Simulation summary

* PdS6Ta2 in #12, Ge_S defect (site 3 of 3), 1 in every 18 substituted: rVV10 substitutional energy 2.36 eV
* Li2Se4SnZn in #7, Pb_Li defect (site 1 of 2), 1 in every 8 substituted: vdW-DF (remark: doubtful: it includes the strain energy of another functional's geometry) substitutional energy 2.20 eV
* AlCa2Ga3Zn4 in #115, Cd_Zn defect (site 2 of 3), 1 in every 16 substituted: DFT (PBEsol) substitutional energy 0.24 eV
* Sc3Te4 in #2, I_Te defect (4-fold site), 1 in every 20 substituted: HSE06 hybrid DFT (remark: doubtful: it includes the strain energy of another functional's geometry) substitutional energy 0.57 eV
* AsK2Pb2Sb in #156, Bi_Sb defect, 1 in every 4 substituted: r2SCAN meta-GGA substitutional energy 0.26 eV
* PbS in #11, Al_Pb defect (6-fold site), 1 in every 16 substituted: HSE06 hybrid DFT (remark: doubtful: it includes the strain energy of another functional's geometry) substitutional energy -0.54 eV
* Cu3O5Sr2 in #65, Li_Cu defect (site 1 of 2), 1 in every 12 substituted: r2SCAN meta-GGA substitutional energy -1.95 eV
* alpha-NbPd3, Na_Pd defect (site 1 of 2), 1 in every 27 substituted: DFT (PBEsol) substitutional energy 2.27 eV
* CuGa2Sc in #123, Nb_Sc defect, 1 in every 8 substituted: r²SCAN+SOC substitutional energy 0.38 eV
* B2BaRh3 in #191, Au_Rh defect, 1 in every 18 substituted: MACE-MPA-0 (machine-learned potential) substitutional energy 1.06 eV
* Heusler Cu2GaSc, W_Sc defect, 1 in every 8 substituted: r2SCAN meta-GGA substitutional energy 2.76 eV
* Al4Ni2TiZn in #139, Nb_Ti defect, 1 in every 4 substituted: DFT (PBEsol) (remark: doubtful: it relaxed to a cell whose proportions differ from the given one's by over 8%) substitutional energy -0.05 eV
* C6Nb5Ta in #164, P_C defect (site 3 of 3), 1 in every 24 substituted: MACE-MPA-0 (machine-learned potential) substitutional energy 0.73 eV
* cubic O3SrTi, H_O defect, 1 in every 24 substituted: MACE-MPA-0 (machine-learned potential) substitutional energy 3.90 eV
* modified-fluorite O2Ru, Hf_Ru defect, 1 in every 8 substituted: HSE06 hybrid DFT substitutional energy -6.19 eV
* C2HfTa in #166, W_Ta defect, 1 in every 7 substituted: r2SCAN meta-GGA substitutional energy 1.73 eV